DFT results

Cr₂MnNa₂Se₆ (C2/m) / DFT (r2SCAN) / magnetisation 0.43 T
Br₇IZr₃ (P3m1) / r2SCAN+rVV10 / bulk modulus 20 GPa
Fe₂O₅Sr₃ (Immm), at 300 kelvin / r2SCAN+U / lattice thermal conductivity within one 100 nm grain (a) 3.7 W/(m K) / lattice thermal conductivity within one 100 nm grain (b) 4.8 W/(m K) / lattice thermal conductivity within one 100 nm grain (c) 3.2 W/(m K)
Co₅Ir₄Ni (P4/mmm) / SevenNet-0 (machine-learned potential) / shear modulus (Hill average) 65.97 GPa / Young's modulus (Hill average) 180.3 GPa / elastic constant C11 379.9 GPa / elastic constant C12 160.0 GPa / elastic constant C13 199.7 GPa / elastic constant C33 223.8 GPa